Computed values

half-Heusler TiPtGe by r2SCAN → formation energy -0.97 eV/atom
Ce₇Rh₃ [P6₃mc, No. 186] by r2SCAN → saturation magnetization 0.34 T, electron spin polarisation at ε_F 40 %
film of Nb(110) on SrWO₄(001), lattice match 4 by r2SCAN+rVV10 → smallest cross-interface atomic separation 2.20 Å, potential step due to the interface dipole 1.15 eV
Ta₆MoPt [I4/mmm, No. 139] by r2SCAN → lightness (L*) 81, a* coordinate in CIELAB color space 1, yellowness (b*) 3, C*_ab 3
HfGeS [P4/nmm, No. 129] by r2SCAN → lightness (L*) 72, a* coordinate in CIELAB color space 0.00, yellowness (b*) -1, C*_ab 1
Er(OH)₃ [P6₃/m, No. 176] by r2SCAN (remark: 4f levels left out) → energy above the convex hull 0.0 meV per atom, theoretical density 6.24 g/cm3 [expt.: density = 6.09 g/cm³ (single crystal, pycnometer)]
Mg₄IrPtIn₂(112̄0) surface [P6̄m2, No. 187], slab thickness = 6.9 Å by HSE06 → workfunction 4.14 eV
amorphous Zr64Cu36 by r2SCAN (remark: a learned potential made the glass; this method failed its lab check) → thermal conductivity κ at 600 K 9.83 W/(m·K)